[HSE06 hybrid DFT] SnC3Si6 in Cm, No. 8: cell volume V (20 atoms) = 300.9 Å³, volume per atom = 15.04 Å³
[MACE-MPA-0 (machine-learned potential)] NiAu2Zn in Pmmm, No. 47: conventional cell volume = 60.89 Å³, number of formula units Z = 1
[PET-OMAD-S (machine-learned potential)] CuAgBi in P63mc, No. 186 (remark: doubtful: it relaxed to a cell whose proportions differ from the given one's by over 8%): unit cell volume (Z = 2) = 121.6 Å³
[DFT (PBE)] L11 PtAg in R-3m, No. 166: unit cell volume (hexagonal axes, Z = 3) = 98.41 Å³, volume per atom = 16.40 Å³